DFT results

With DFT (PBEsol), we obtain for Hf3VPt4 (I4mm, no. 107) a unit cell volume (Z = 2) of 273.6 Å³ and a volume per atom of 17.10 Å³.
Calculations on TiMo2Al2 (P4/mbm, no. 127) with r2SCAN+SOC yield a unit cell volume of 154.6 Å³, a number of atoms in the cell of 10 and a volume per atom of 15.46 Å³.
Calculations on Li3La3TlIn2 (P-62m) with r2SCAN meta-GGA yield a unit cell volume of 249.7 Å³ and a number of formula units Z of 1.
With r2SCAN+rVV10, we obtain for ZrGeP4 (I4/mcm, no. 140) a volume of the conventional unit cell (24 atoms) of 455.8 Å³.
With DFT (PBE), we obtain for AlBAs2 (R3m, no. 160) a unit cell volume (hexagonal axes) of 224.4 Å³ and a number of atoms in the cell of 12.
Calculations on K2NaNbSe4 (I-42m, no. 121) with r2SCAN meta-GGA yield a unit cell volume of 480.3 Å³, a number of formula units Z of 2 and a volume per atom of 30.02 Å³.
With EAM (force field), we obtain for NiCu3 (Pm-3m, no. 221) a volume of the conventional unit cell of 46.44 Å³, a number of atoms in the cell of 4 and a volume per atom of 11.61 Å³.
With MACE-MPA-0 (machine-learned potential), we obtain for Ge3Sn3N8 (P-6, no. 174) a cell volume V of 205.8 Å³ and a number of formula units Z of 1.
With PET-OMAD-S+D3(BJ) (machine-learned potential), we obtain for HfO2 (Pbca) a volume of the unit cell of 304.5 Å³ and a number of formula units Z of 8.
Calculations on Na2HfTeO6 (R-3) with r2SCAN meta-GGA yield a unit cell volume (hexagonal axes, Z = 3) of 356.1 Å³.
Calculations on Ca2MnRh3 (R-3m, no. 166) with SevenNet-0 (machine-learned potential) yield a cell volume (hexagonal axes, 18 atoms) of 330.5 Å³.
With MS0, we obtain for Ba2CuAgO8 (P1, no. 1) a volume of the conventional unit cell of 184.7 Å³ and a number of formula units Z of 1.
With HSEsol, we obtain for Sn11RuO24 (Pmmm) a unit cell volume (Z = 1) of 419.4 Å³.
Calculations on LaYO2 (R-3m) with DFT (PBEsol) yield a unit cell volume (hexagonal axes, 12 atoms) of 243.9 Å³.
With SevenNet-0 (machine-learned potential), we obtain for Sr2Na4SeS3 (Cm, no. 8) a cell volume V of 518.7 Å³ and a number of atoms in the cell of 20.
Calculations on SrLa2SnO6 (R-3, no. 148) with SCAN yield a unit-cell volume (hexagonal axes) of 467.2 Å³, a number of formula units Z of 3 and a volume per atom of 15.57 Å³.